Computed values

When ZnYAsO (#166) is calculated with r²SCAN, the volume of the conventional unit cell (hexagonal axes) is 417.4 Å³, the number of atoms in the cell is 24 and the volume per atom is 17.39 Å³.
We ran r²SCAN on W2MgRb2O8 (#12) and found that its unit-cell volume is 480.2 Å³, its number of formula units Z is 2 and its volume per atom is 18.47 Å³.
We ran PBEsol on Mn2Sr2O5 (#55) (remark: not the ground state) and found that its cell volume V is 225.1 Å³, its number of formula units Z is 2 and its volume per atom is 12.51 Å³.
When Al5InN6 (#157) is calculated with MACE-MPA-0+D3(BJ) (machine-learned potential), the cell volume V (12 atoms) is 134.0 Å³ and the volume per atom is 11.16 Å³.
When TiLiO2 (#5) is calculated with r²SCAN, the volume of the unit cell (Z = 6) is 210.2 Å³.
We ran RPBE on Li2WO4 (R-3) and found that its volume of the unit cell (hexagonal axes) is 1879 Å³ and its number of formula units Z is 18.
We ran PBEsol on FrVTe2 (C2/c) and found that its conventional cell volume is 617.4 Å³ and its number of formula units Z is 4.
When hexagonal NiSe (P63/mmc) is calculated with PBE, the volume of the unit cell (4 atoms) is 61.99 Å³.
We ran r²SCAN on Ag2VO2(AsO4) (P-1) and found that its cell volume V is 261.6 Å³ and its number of formula units Z is 2.
We ran PET-OMAD-S (machine-learned potential) on Hg2SSe (#8) and found that its unit cell volume is 432.1 Å³ and its number of formula units Z is 4.
We ran r²SCAN+rVV10 on ZnHgO2 (#131) and found that its cell volume (8 atoms) is 128.2 Å³.
We ran PBEsol on AlGa3P3As (#6) and found that its unit cell volume is 166.4 Å³ and its number of atoms in the cell is 8.
When boron monoarsenide (#187) is calculated with r²SCAN+rVV10, the unit cell volume (4 atoms) is 74.27 Å³.
We ran r²SCAN on Au9Pd3Sr (#12) and found that its cell volume (26 atoms) is 484.9 Å³.
When CdZn3As4P4 (#1) is calculated with PET-MAD-S 1.6 (machine-learned potential), the volume of the unit cell is 252.5 Å³, the number of formula units Z is 1 and the volume per atom is 21.04 Å³.
We ran PET-OMAD-S (machine-learned potential) on Zr2CN (#123) and found that its volume of the unit cell (Z = 1) is 48.92 Å³.